Crystal	Symmetry	Case	Method	Result
Fe3Pt	I4/mmm, no. 139	double counting: fixed, kelvin: 1200	PBEsol+DMFT at 1200 K with a fixed double counting	magnetic ions' share of the states at the poorer edge of the gap by DMFT, taken as 0 if there is no gap or a wide band sets it 0.0 %
Br2HfSe	C2/m, no. 12	-	DD-r2SCANH with spin-orbit coupling	theoretical band gap 2.75 eV
wurtzite ZnO	P63mc	-1% uniaxial strain along [0001]	PET-OMAD-S+D3(BJ) (machine-learned potential)	energy relative to the unstrained cell 0.540 meV/atom; uniaxial stress, positive in tension -1.450 GPa
α-SSn	-	2D sheet, 1 layer	r2SCAN+rVV10	cleavage energy 0.51 J/m2